Computed values

Compound  Space group  Theory  Result
BeCd4SSe4  Imm2, #44  DFT-PBEsol  unit-cell volume (20 atoms) 497.1 Å³
IrRhCu2  P3m1, #156  DFT-PBEsol  unit-cell volume (4 atoms) 51.27 Å³; volume per atom 12.82 Å³